DFT results

[DFT (PBE)] PdNi3Si4 (space group Pm): unit cell volume (Z = 1) = 103.7 Å³
[DFT (r2SCAN)] ThHfO4 (space group C2/c): unit cell volume (Z = 4) = 325.4 Å³, volume per atom = 13.56 Å³
[DFT (PBEsol)] Sc2InAlN4 (space group P3m1): unit cell volume = 108.1 Å³, number of formula units Z = 1
[DFT (r2SCAN)] hexagonal rubidium zinc fluoride: unit cell volume (Z = 6) = 432.6 Å³
[r2SCAN+rVV10] fluorobenzoic acid (C7H5FO2) (space group P21/c): unit cell volume (Z = 4) = 565.2 Å³, volume per atom = 9.420 Å³
[MACE-MPA-0 (machine-learned potential)] Sr3CrN3 (space group P63/m): unit cell volume (Z = 2) = 278.2 Å³
[PET-OMat-S (machine-learned potential)] erbium oxyfluoride (ErOF) (space group Cmme): unit cell volume = 138.0 Å³, number of atoms in the cell = 12, volume per atom = 11.50 Å³
[r2SCAN+rVV10] AgBi3S5 (space group C2/m): unit cell volume = 880.6 Å³, number of formula units Z = 4